With MACE-MPA-0+D3(BJ) (machine-learned potential), we obtain for an atomically thin sheet of Ga6Te4SeS (Cm) (1 layer) a cleavage energy of 0.30 J/m2. With r²SCAN+rVV10, we obtain for an atomically thin sheet of MgTeMoO6 (P21212) (1 layer) a cleavage energy of 0.52 J/m2. Calculations on an atomically thin sheet of InSbS (C2/m) (1 layer) with r²SCAN+D3(BJ) yield a cleavage energy of 0.31 J/m2. Calculations on an atomically thin sheet of Ti2PdS6 (P-1) (3 layers) with rVV10 yield a cleavage energy of 0.47 J/m2. With rVV10, we obtain for an atomically thin sheet of ditungsten trinitride (P63/mmc) (3 layers) a cleavage energy of 0.63 J/m2. Calculations on a sheet of Ga2TeSe (Pnma) (1 layer) with HSE06+D3 yield a cleavage energy of 0.17 J/m2. Calculations on an atomically thin sheet of Ga4SeS3 (C2/m) (1 layer) with HSE06+D3 yield a cleavage energy of 0.20 J/m2. Calculations on a sheet of Nb2WS4Se2 (Cm) (2 layers) with BEEF-vdW yield a cleavage energy of 0.26 J/m2. With optPBE-vdW, we obtain for an atomically thin sheet of LuHCl (R-3m) (2 layers) a cleavage energy of 0.29 J/m2. With PET-MAD-S 1.6+D3(BJ) (machine-learned potential), we obtain for an atomically thin sheet of alpha-zirconium diiodide (2 layers) a cleavage energy of 0.29 J/m2. Calculations on an atomically thin sheet of titanium trichloride (C2/c) (2 layers) with rVV10 yield a cleavage energy of 0.28 J/m2. With r²SCAN+D3(BJ), we obtain for a sheet of Mo2SSe2Te (Cm) (2 layers) a cleavage energy of 0.47 J/m2. Calculations on a sheet of BiSeI (P21/m) (2 layers) with PET-OMat-S+D3(BJ) (machine-learned potential) yield a cleavage energy of 0.25 J/m2. Calculations on a sheet of PH4Br (P4/nmm) (3 layers) with r²SCAN+D3(BJ) yield a cleavage energy of 1.01 J/m2. Calculations on an atomically thin sheet of SnPt3S8 (P2/m) (1 layer) with HSE06+D3 yield a cleavage energy of 0.28 J/m2. Calculations on an atomically thin sheet of BiSb3S3Te3 (Pm) (1 layer) with r²SCAN+D3(BJ) yield a cleavage energy of 0.28 J/m2. With rVV10, we obtain for an atomically thin sheet of arsenic trioxide (C2) (4 layers) a cleavage energy of 0.29 J/m2. Calculations on an atomically thin sheet of Hf3TiS4Se4 (Pm) (2 layers) with SevenNet-0+D3(BJ) (machine-learned potential) yield a cleavage energy of 0.46 J/m2. Calculations on an atomically thin sheet of MgPbBr4 (P2/m) (2 layers) with HSE06+D3 yield a cleavage energy of 0.14 J/m2. With HSE06+D3, we obtain for an atomically thin sheet of InSiTe3 (P-31m) (1 layer) a cleavage energy of 0.20 J/m2. Calculations on an atomically thin sheet of sodium hexachlorozirconate (R-3) (2 layers) with r²SCAN+D3(BJ)-ATM yield a cleavage energy of 0.15 J/m2. Calculations on an atomically thin sheet of magnesium telluride (R-3m) (2 layers) with PET-MAD-S 1.6+D3(BJ) (machine-learned potential) yield a cleavage energy of 0.21 J/m2. With HSE06+D3, we obtain for an atomically thin sheet of Mo2SSeTe2 (Cm) (1 layer) a cleavage energy of 0.34 J/m2. With PET-OMAD-S+D3(BJ) (machine-learned potential), we obtain for an atomically thin sheet of Mg2Al2Se5 (P-3m1) (1 layer) a cleavage energy of 0.43 J/m2. With r²SCAN+D3(BJ), we obtain for a sheet of Sb4S2SeTe3 (Cm) (2 layers) a cleavage energy of 0.39 J/m2. With r²SCAN+D3(BJ), we obtain for an atomically thin sheet of AlPSiS (P3m1) (2 layers) a cleavage energy of 0.32 J/m2. Calculations on an atomically thin sheet of Li2H6PtO6 (P-3) (2 layers) with HSE06+D3 yield a cleavage energy of 0.75 J/m2. With r²SCAN+D3(BJ), we obtain for an atomically thin sheet of NbTi2Te6 (C2/m) (1 layer) a cleavage energy of 0.40 J/m2. Calculations on a sheet of SnSbTe3 (P21/m) (2 layers) with r²SCAN+rVV10 yield a cleavage energy of 0.36 J/m2.